Computed values

We ran DFT-r2SCAN on recoil-free γ-ray resonance absorption by iridium-193 in Sc4Rh3Ir (I4/mmm) and found that its isomer shift against Ir metal (Ir) is 1.47 mm/s.
When the 193Ir Mössbauer spectrum of Ca2IrGa3 (P63/mmc) is calculated with DFT-r2SCAN, the isomer shift against Ir metal (Ir) is 0.05 mm/s.
We ran DFT-r2SCAN on the 193Ir Mössbauer spectrum of YSc2Ir (Pnma) and found that its isomer shift against Ir metal (Ir) is 2.78 mm/s.
When recoil-free γ-ray resonance absorption by iridium-193 in Ti5IrPt4 (P4/mmm) is calculated with DFT-r2SCAN, the isomer shift against Ir metal (Ir) is 1.47 mm/s.